First-principles data

When orthorhombic BaRu2Si2 (space group Fddd, no. 70) is calculated with Meep, on r2SCAN, the photomask dense-line image contrast is 97.8 % and the two-pitch best-focus delta of the mask is 5.9 nm.

When LuPdGa2 (space group Cmcm) is calculated with DFT-r2SCAN, the absorption cross section per particle volume (C_abs/V) for a small sphere immersed in water, 400 to 700 nm is 17 μm²/μm³ and the absorption cross section per particle volume (C_abs/V) for a small sphere immersed in water, 700 to 1350 nm is 5.6 μm²/μm³.

When orthorhombic SrAg2TiS4 (space group I222, no. 23) is calculated with DFT-r2SCAN, the effective mass of electrons along the crystallographic c axis is 0.57 m_e, the me*[010] is 2.6 m_e and the effective mass of electrons along the crystallographic a axis is 3.6 m_e.

When orthorhombic FeCoB (space group Pnma, no. 62) is calculated with DFT-r2SCAN, the mean Bader effective charge QB of Fe is 0.65 e, the mean Bader effective charge QB of Co is -0.09 e and the mean Bader effective charge QB of B is -0.56 e.

When orthorhombic SrPtBi2 (space group Cmmm, no. 65) is calculated with r2SCAN+rVV10, the volume is 29.2 A^3/atom.

When orthorhombic CsK2Pb2Br7 (space group Imm2, no. 44) is calculated with r2SCAN+rVV10, the avg. Bader vol. (Cs) is 45.7 Å3, the avg. Bader vol. (K) is 20.3 Å3, the avg. Bader vol. (Pb) is 25.9 Å3 and the avg. Bader vol. (Br) is 44.3 Å3.

We ran r2SCAN+rVV10 on the orthorhombic Ba2YInSe5(100) surface (space group Cmc2_1, no. 36) (Ba2YInSe5 termination above Ba2YInSe5) and found that its occupied surface-state level above the bulk VBM is 0.24 eV and its isotropic surface stress f (tensile positive) is 0.0 N/m.

When trigonal Mg2Ti9N10 (space group P-3m1, no. 164) is calculated with DFT-r2SCAN, the volume is 10.1 A^3/atom.

We ran DFT-r2SCAN on tetragonal TaMnPd6 (space group P4/mmm, no. 123) and found that its single-crystal elastic constant C13 is 154.9 GPa, its single-crystal elastic constant C33 is 276.9 GPa, its single-crystal elastic constant C44 is 117.1 GPa, its maximum local spin moment is 4.364 Bohr magnetons, its polycrystalline Poisson's ratio ν (Hill average) is 0.305 and its longitudinal acoustic velocity (polycrystalline average) is 5.029 km s⁻¹.

When tetragonal Ti5NbNi4 (space group P4/mmm, no. 123) is calculated with DFT-r2SCAN, the shortest Ti–Ni bond length is 2.51 Å and the shortest Ti–Nb bond length is 2.91 Å.

We ran HSE06 with spin–orbit coupling on electron transport in orthorhombic MoO2F2 (molybdenum dioxydifluoride) (space group Cmcm, no. 63) and found that its maximum power factor per unit relaxation time (PF/τ) at room temperature is 14 ×10¹⁰ W/(m K² s), its maximum power factor per unit relaxation time (PF/τ) at 600 K is 34 ×10¹⁰ W/(m K² s) and its maximum power factor per unit relaxation time (PF/τ) at 900 K is 56 ×10¹⁰ W/(m K² s).

We ran DFT-HSE06 on NiAs-type scandium monotelluride (-2% (11-20) biaxial strain) and found that its lowest zone-centre optic mode frequency (negative when imaginary) is 125.8 cm^-1.